Q: What does DFT-r2SCAN give for Rh2TaSn [I4/mmm, No. 139]?
A: The nearest neighbours (Rh–Sn) is 2.80 Å and the nearest neighbours (Rh–Ta) is 2.80 Å.

Q: What does DFT-r2SCAN give for thulium oxysulfide [P-3m1, No. 164]?
A: The nearest neighbours (Tm–O) is 2.22 Å and the nearest neighbours (Tm–S) is 2.83 Å.

Task: estimate the DFT-r2SCAN result for Fe4Pt15Cu [P4/mmm, No. 123].
Answer: nearest neighbours (Fe–Pt) 2.71 Å, nearest neighbours (Pt–Pt) 2.73 Å and nearest neighbours (Pt–Cu) 2.74 Å

Q: What does DFT-r2SCAN give for LiCuPa2S5 [Cmc2_1, No. 36]?
A: The nearest neighbours (Cu–S) is 2.24 Å, the nearest neighbours (Li–S) is 2.50 Å and the nearest neighbours (Pa–S) is 2.79 Å.

Q: What does DFT-r2SCAN give for Y3Ge7 [Cmmm, No. 65]?
A: The nearest neighbours (Ge–Ge) is 2.56 Å and the nearest neighbours (Y–Ge) is 2.88 Å.

Q: What does DFT-r2SCAN give for BaPd4Si2 [P42/mnm]?
A: The nearest neighbours (Pd–Si) is 2.46 Å and the nearest neighbours (Ba–Si) is 3.14 Å.

Q: What does DFT-r2SCAN give for La2ZnRhO6 [P21/c]?
A: The nearest neighbours (Rh–O) is 1.98 Å, the nearest neighbours (Zn–O) is 2.06 Å and the nearest neighbours (La–O) is 2.41 Å.

Q: What does DFT-r2SCAN give for Sc2Mg3Zr3 [Amm2]?
A: The nearest neighbours (Zr–Zr) is 3.03 Å, the nearest neighbours (Mg–Mg) is 3.05 Å, the nearest neighbours (Sc–Mg) is 3.15 Å and the nearest neighbours (Sc–Zr) is 3.15 Å.

Q: What does r2SCAN+U+rVV10 give for ZnVCl4 [P2/m, No. 10]?
A: The nearest neighbours (Zn–Cl) is 2.46 Å and the nearest neighbours (V–Cl) is 2.48 Å.

Q: What does r2SCAN+U+rVV10 give for Mn3IBr7 [Cm, No. 8]?
A: The nearest neighbours (Mn–Br) is 2.50 Å and the nearest neighbours (Mn–I) is 2.88 Å.

Task: estimate the DFT-r2SCAN result for K2Be2AmF8 [R-3m, No. 166].
Answer: nearest neighbours (Be–F) 1.55 Å, nearest neighbours (Am–F) 2.57 Å and nearest neighbours (K–F) 2.60 Å

Q: What does DFT-r2SCAN give for ScCuP2 [Fmm2, No. 42]?
A: The nearest neighbours (P–P) is 2.24 Å, the nearest neighbours (Cu–P) is 2.38 Å and the nearest neighbours (Sc–P) is 2.71 Å.